{"formula": "PuRuB4", "sg": "Cmmm", "xc": "r2SCAN", "shear modulus [GPa]": 194, "Young's modulus [GPa]": 454, "Poisson ratio": 0.17, "density [g/cm³]": 10.5, "hydrostatic bulk modulus [GPa]": 230, "universal anisotropy index": 0.09}
{"formula": "CoCu₂F₈", "sg": "#2", "xc": "r2SCAN+U+rVV10 shifted to the HSE06 gap", "refractive index at long wavelengths": 2.63, "electronic permittivity": 6.90, "refractive index at 589 nm": 1.92, "birefringence at long wavelengths": 1.392, "birefringence at 589 nm": 0.847, "onset of direct absorption at 1 per μm [eV]": 0.77}